DFT results

GeHMe2(N1CCCC1), 210 °C was studied in B3LYP-D3(BJ) energies with OrbMol vibrations in transition-state theory and a hole-coating simulation, where its log₁₀(fraction of the slower surface coated) equals -8.04.